Simulation summary

At the PBEsol level, MoTi [Pm3̄m] shows a directionally averaged linear coefficient of thermal expansion (CTE) at 300 K of 8.828 ppm/°C, a Grüneisen coefficient at a temperature of 300 K of 1.842, a C_p(300 K) of 49.88 J/(mol K) and a 298.15 K entropy of 68.48 J/(mol K).

According to PET-OMAD, quasi-harmonic to first order, at constant pressure (on a structure that the potential relaxed and DFT didn't), InPd₂Mg₂ [P4/mbm] has a heat capacity at constant pressure at 300 K by a learned potential of 121.0 J/(mol K).